Calculated properties

According to r²SCAN+rVV10, Cu2CdSn3S8 [R-3m] has a cell volume V (hexagonal axes, 42 atoms) of 900.1 Å³. According to hybrid DFT (HSE06), Ti4MoWAl6 intermetallic [C2/m, monoclinic] has a unit cell volume of 373.6 Å³, a number of formula units Z of 2 and a volume per atom of 15.57 Å³. According to DFT (r2SCAN), Ag2CdGeO4 [Pmn21, orthorhombic] has a cell volume V (16 atoms) of 237.8 Å³. According to DFT (LDA), HfSnS2Te2 [P3m1, trigonal] has a volume of the unit cell of 152.5 Å³, a number of formula units Z of 1 and a volume per atom of 25.42 Å³.